Calculated properties

Formula	Symmetry	Theory	Result
AuSbSe2	R-3m	r2SCAN meta-GGA	volume of the unit cell (hexagonal axes, 12 atoms) 365.5 Å³
Ta4CN	P21/c	r2SCAN+rVV10	cell volume 160.9 Å³; number of formula units Z 2